DFT results

GGA-PBEsol run on platinum monoboride (PtB) (space group R-3m, no. 166), Pd dopant on a Pt site, 1 in every 14 substituted finished: DOS within ~0.4 eV of EF = 0.219 states/eV per atom
r²SCAN+rVV10 with HSE06 band edges run on LaPO4(010) covered by Rh(001) finished: electron barrier height = 4.06 eV
r²SCAN run on rubidium hexatitanate (Rb2Ti6O13) (space group C2/m, no. 12) finished: elastic stiffness constant C46 = 0.9 GPa
r²SCAN run on AgInNpS4 (space group Imma, no. 74) finished: net magnetic moment μ = 0.0 μB/atom
HSE run on SrAu2O4 (space group I41/a), (110) surface, ending in half a plane of Au over O, from the bulk band edges finished: surface electron affinity = 4.2 eV
r²SCAN run on La2Y3Co2 (space group C2/m, no. 12) finished: theoretical VBM–CBM gap = 0.0 eV
r²SCAN run on FrSb(PO4)2 (space group P-3, no. 147) finished: volume per atom = 16 Å3/atom
r²SCAN run on klockmannite copper(II) selenide (space group P6_3/mmc, no. 194) finished: spectral width of the indefinite-permittivity range = 0.24 eV, average imaginary part of the interband relative permittivity (800–2500 nm) = 5.9
r²SCAN run on Pt2PdGe (space group C2/m) finished: shear modulus μ = 49.4 GPa, Young's modulus = 136 GPa, Poisson ratio = 0.38, crystal density = 15.5 g/cm3, bulk modulus under hydrostatic loading = 183 GPa, Ranganathan–Ostoja-Starzewski anisotropy index = 0.84
r²SCAN+rVV10 with HSE06 band edges run on In2AlSb3 (space group I-4m2, no. 119), In vacancy finished: (3-/2-) charge transition level above the VBM = 0.56 eV, (3-/2-) charge transition level below the CBM = 0.38 eV
r²SCAN+rVV10 run on PbUSn2S6 (space group R3, no. 146) finished: 6s-projected electron count per Pb site in the occupied bands = 1.9, DOS-weighted average of E − E_VBM over occupied Pb 6s states = -7.25 eV, 6p-projected electron count per Pb site in the occupied bands = 1.5, 6d-projected electron count per U site in the occupied bands = 2.8, 5f-projected electron count per U site in the occupied bands = 2.7, DOS-weighted average of E − E_VBM over occupied U 5f states = -1.45 eV
r²SCAN with HSE06 band edges run on Hf2N2Se (space group P6_3/mmc, no. 194), S dopant on a N site, in the growth limit that most favours this defect finished: formation energy ΔEf with the Fermi level at the center of the bandgap = 1.49 eV
r²SCAN+rVV10 run on Ag(111) on SnO2(101) (rutile structure) finished: interlayer distance at the interface = 1.98 Å
r²SCAN run on Rh3In2Sn2 (space group C2/m, no. 12) finished: crystal density = 9.21 g/cm3, ΔE vs. competing phases = 121 meV per atom, cohesive energy = 4.31 eV atom⁻¹, N(EF) = 0.57 per eV per atom
r²SCAN run on Rb2Sb2OF10 (space group P2_1/c, no. 14) finished: effective electron mass at 6° to the [10−1] direction = 0.92 m₀, effective mass of electrons in the plane perpendicular to that direction = 0.84 m₀
r²SCAN shifted to the HSE06 gap with spin–orbit coupling run on C10H13BiI2O2 (space group C2/c) finished: long-wavelength refractive index = 1.97, ion-clamped dielectric constant = 3.89, optical constant n at 589 nm = 2.10, optical birefringence (λ → ∞) = 0.269, birefringence Δn at 589 nm = 0.422, V-number = 8.2